Calculated properties

elpasolite-type K2NaGaF6 [Fm-3m] by r²SCAN + spin-orbit coupling -> valence-band spin-orbit splitting Δ_SO 0.032 eV, energy separation of the spin-split valence bands 0.00 meV, linear-in-k valence-band spin-splitting parameter 0.00 eV Å, conduction band spin-splitting energy 0.00 meV, conduction-band spin-splitting coefficient α 0.00 eV Å
monoclinic Sc6As3Se2S [C2/m] by r2SCAN -> mean Bader atomic volume of scandium 11.2 Å3, mean Bader atomic volume of arsenic 29.4 Å3, mean Bader atomic volume of selenium 29.2 Å3, mean Bader atomic volume of sulfur 26.9 Å3